We ran OFR2 on MgScPdIn (F-43m) and found that its unit cell volume (16 atoms) is 299.9 Å³ and its volume per atom is 18.75 Å³.

When MnFeScO₄ (#91) is calculated with DFT (r2SCAN), the volume of the unit cell (28 atoms) is 317.8 Å³.